When MoPd₁₂Zn₃ in P4/mmm, no. 123 is calculated with r2SCAN, the E above hull is 43 meV/atom, the crystal binding energy relative to isolated atoms is 3.97 eV/atom, the density of states at the Fermi level is 0.73 per eV per atom, the unenhanced Sommerfeld coefficient γ is 27.7 mJ/(mol K²) and the density is 11.14 g/cm3.
We ran r2SCAN on chromium heminitride (Cr2N) in P3̄1m, no. 162 and found that its Cv (T = 50 K) is 5.1 J/(mol K), its Cv (T = 100 K) is 22.8 J/(mol K), its Cv (T = 200 K) is 47.1 J/(mol K), its Cv (T = 298 K) is 58.8 J/(mol K), its Cv (T = 600 K) is 69.9 J/(mol K) and its Cv (T = 1000 K) is 72.9 J/(mol K). Measurements on it find a heat capacity of 17.3 cal/(mol K) (298 K).
When CaW2Si2C in P4/mmm is calculated with r2SCAN, the E above hull is 87 meV/atom, the crystal binding energy relative to isolated atoms is 6.08 eV/atom, the density of states at the Fermi level is 0.42 per eV per atom, the unenhanced Sommerfeld coefficient γ is 5.88 mJ/(mol K²), the density is 8.30 g/cm3 and the formation energy per atom including spin-orbit coupling is -0.243 eV/atom.
When Yb2Zn3Ge3 in C2/m is calculated with r2SCAN, the E above hull is 0.0 meV/atom, the crystal binding energy relative to isolated atoms is 3.05 eV/atom, the density of states at the Fermi level is 0.55 per eV per atom, the unenhanced Sommerfeld coefficient γ is 10.32 mJ/(mol K²), the density is 8.23 g/cm3 and the formation energy per atom including spin-orbit coupling is -0.542 eV/atom.
When Ba2CePtO6 in Fm-3m is calculated with r2SCAN, the Cv (T = 50 K) is 53 J/(mol K), the Cv (T = 100 K) is 112 J/(mol K), the Cv (T = 200 K) is 177 J/(mol K), the Cv (T = 298 K) is 207 J/(mol K), the Cv (T = 600 K) is 236 J/(mol K) and the Cv (T = 1000 K) is 244 J/(mol K).
When TaNb₂MoCo₈ in P3m1, no. 156 (at 2.5 GPa) is calculated with PBEsol+DMFT, the electronic specific heat coefficient is 65.20 mJ/(mol K²).
We ran r2SCAN on Mg₄Ag₂Au₃ in C2/m, no. 12 and found that its E above hull is 54 meV/atom, its crystal binding energy relative to isolated atoms is 2.95 eV/atom, its density of states at the Fermi level is 0.28 per eV per atom, its unenhanced Sommerfeld coefficient γ is 5.85 mJ/(mol K²), its density is 9.49 g/cm3 and its formation energy per atom including spin-orbit coupling is -0.418 eV/atom.
We ran r2SCAN on ZrInAl₂ in P4/mmm, no. 123 and found that its E above hull is 103 meV/atom, its crystal binding energy relative to isolated atoms is 4.18 eV/atom, its density of states at the Fermi level is 0.51 per eV per atom, its unenhanced Sommerfeld coefficient γ is 4.84 mJ/(mol K²) and its density is 5.76 g/cm3.